Computed values

Calculations on neutral antisite rhodium on the hafnium sublattice in HfRhNiSn (space group F-43m) (32-atom host supercell) with GGA-PBEsol yield a density of states within about 0.4 eV of the Fermi energy of 0.698 states/eV per atom.

Calculations on ScTiHf2Pd12 (space group I4/mmm) with GGA-PBEsol yield a density of states within about 0.4 eV of the Fermi energy of 0.182 states/eV per atom.

With PBEsol+D3, we obtain for ZnGeSe3 (space group R-3) a density of states within about 0.4 eV of the Fermi energy of 0.238 states/eV per atom.

With r²SCAN, we obtain for a neutral antimony self-interstitial in ordered In0.25Ga0.25Al0.5Sb (space group P-42m) (32-atom host supercell) a density of states within about 0.4 eV of the Fermi energy of 0.383 states/eV per atom.

Calculations on Pd5AuAs (space group P4/mmm) with rMS-RPBEl yield a density of states within about 0.4 eV of the Fermi energy of 0.573 states/eV per atom.

Calculations on Ba4Ca3Mg (space group P4/mmm) with r²SCAN (remark: doubtful: it relaxed to a cell whose proportions differ from the given one's by over 8%) yield a density of states within about 0.4 eV of the Fermi energy of 1.337 states/eV per atom.

Calculations on Ag14GaSn (space group Amm2) with rMS-RPBEl yield a density of states within about 0.4 eV of the Fermi energy of 0.281 states/eV per atom.

With LDA, we obtain for ordered Ta0.5Nb2.5In (space group I4/mmm) a density of states within about 0.4 eV of the Fermi energy of 0.676 states/eV per atom.

With AM05, we obtain for ordered Ba1.5Sr0.5NiSbO6 (space group P-4m2) a density of states within about 0.4 eV of the Fermi energy of 0.416 states/eV per atom.

With GGA-PBEsol, we obtain for In substituting for Al (next to 3 Ga, 2 Ge and 5 W) in W3GaAl3Ge2 (space group C2) (1 in 9) a density of states within about 0.4 eV of the Fermi energy of 0.350 states/eV per atom.

Calculations on CoRh3O8 (space group R-3m) with rVV10 yield a density of states within about 0.4 eV of the Fermi energy of 0.858 states/eV per atom, a spin polarisation in the vicinity of the Fermi level of -15.39 % and a maximum local spin moment of 0.567 Bohr magnetons.

Calculations on an aluminum-on-germanium substitution in CoNiGe4 (space group Fmmm) (sublattice concentration 1/16) with BEEF-vdW yield a density of states within about 0.4 eV of the Fermi energy of 0.393 states/eV per atom.

Calculations on the neutral gold vacancy (8-fold site) in LaAu5Ga2Sn (space group P4/mmm) (36-atom host supercell) with LDA yield a density of states within about 0.4 eV of the Fermi energy of 0.407 states/eV per atom.

Calculations on antiperovskite La3AlC with SCAN+rVV10 yield a density of states within about 0.4 eV of the Fermi energy of 0.685 states/eV per atom.

Calculations on neutral antisite palladium on the lanthanum sublattice (12-fold site) in La2Pd5Si2 (space group P4/mmm) (36-atom host supercell) with r2SCAN+SOC yield a density of states within about 0.4 eV of the Fermi energy of 0.501 states/eV per atom.

Calculations on TiFeN (space group P4/nmm) (spiral order, spins rotating in 90° steps) with HSE yield a density of states within about 0.4 eV of the Fermi energy of 0.256 states/eV per atom and a maximum local spin moment of 2.682 Bohr magnetons.

With LDA, we obtain for a bismuth-on-calcium substitution in CaCu2O3 (space group Pmmn) (sublattice concentration 1/8) a density of states within about 0.4 eV of the Fermi energy of 0.292 states/eV per atom.

With r2SCAN+D3(BJ), we obtain for NbW2MoSe8 (space group Cm) a density of states within about 0.4 eV of the Fermi energy of 0.264 states/eV per atom.

Calculations on CGe2Pb3Si2 (space group Cm) with HSE yield a density of states within about 0.4 eV of the Fermi energy of 0.070 states/eV per atom and an energy of mixing ΔE_mix (reference states: CGe2Si5 and CGe2Pb5, both in space group I-42m) of 138.5 meV per atom.

Calculations on Rh substituting for Co in LaCoAl (space group Pbcm) (1 in 8) with vdW-DF-C09 yield a density of states within about 0.4 eV of the Fermi energy of 0.775 states/eV per atom.

With optB88-vdW, we obtain for a vanadium-on-hafnium substitution (14-fold site) in Hf4NiGe4 (space group C2/m) (sublattice concentration 1/12) a density of states within about 0.4 eV of the Fermi energy of 0.460 states/eV per atom.

With GGA-PBEsol, we obtain for a platinum-on-palladium substitution (site 1 of 2) in Hf5Pd3 (space group P4/mmm) (sublattice concentration 1/12) a density of states within about 0.4 eV of the Fermi energy of 0.770 states/eV per atom.

Calculations on HfNbTe4 (space group P-3m1) with TASK yield a density of states within about 0.4 eV of the Fermi energy of 0.381 states/eV per atom.

With HSE12s, we obtain for Ba2CaLaTe4 (space group P2/m) a density of states within about 0.4 eV of the Fermi energy of 0.283 states/eV per atom, a shear modulus (VRH average) of 22.24 GPa, a Young's modulus (Voigt–Reuss–Hill average) of 56.11 GPa, a ν_VRH of 0.261, a longitudinal acoustic velocity (polycrystalline average) of 3.605 km/s and a transverse sound velocity v_t of the polycrystalline aggregate of 2.049 km/s.

With r²SCAN, we obtain for HfZn3AlGa2 (space group P1) a density of states within about 0.4 eV of the Fermi energy of 0.262 states/eV per atom and an energy relative to the C2/m ordering with 67% unlike pairs of 2.317 meV per atom.

Calculations on an aluminum-on-silicon substitution (next to 2 Hf, 5 Si, 2 Ti and 1 Zr) in ordered Hf0.5Zr0.25Ti0.25Si2 (space group C222) (12.5% Al substitution) with r²SCAN yield a density of states within about 0.4 eV of the Fermi energy of 0.394 states/eV per atom.

Calculations on V6MnCo (space group Cmmm) (at 5 GPa) with GGA-PBEsol yield a density of states within about 0.4 eV of the Fermi energy of 0.837 states/eV per atom.

Calculations on neutral interstitial boron in BaPdSb2 (space group P21/m) (32-atom host supercell) with GGA-PBEsol yield a density of states within about 0.4 eV of the Fermi energy of 0.396 states/eV per atom.

With r2SCAN+SOC, we obtain for Ca2Cu4AlGe3 (space group P-4m2) a density of states within about 0.4 eV of the Fermi energy of 0.370 states/eV per atom.

With GGA-PBEsol, we obtain for SrMn2Si2 (space group Fmmm) a density of states within about 0.4 eV of the Fermi energy of 0.644 states/eV per atom, a spin polarisation in the vicinity of the Fermi level of -31.94 %, a shear modulus (VRH average) of 60.10 GPa, a Young's modulus (Voigt–Reuss–Hill average) of 144.1 GPa, a maximum local spin moment of 1.946 Bohr magnetons and a ν_VRH of 0.199.

Calculations on Zr8Cu2FeNi (space group P422) with r²SCAN yield a density of states within about 0.4 eV of the Fermi energy of 1.168 states/eV per atom and an energy of mixing ΔE_mix (reference states: Zr4CuNi and Zr4CuFe, both in space group I422) of -0.057 meV per atom.

Calculations on Y8C2BiSb3 (space group Amm2) with r2SCAN+SOC yield a density of states within about 0.4 eV of the Fermi energy of 0.687 states/eV per atom.